Calculated properties

1. ordered In<sub>0.5</sub>Al<sub>0.5</sub>Sb in P-4m2, aluminum vacancy, under the most favorable growth conditions for the defect: r2SCAN+rVV10 with HSE06 band edges (remark: further charges may be stable) formation energy for E<sub>F</sub> in the middle of the band gap 1.87 eV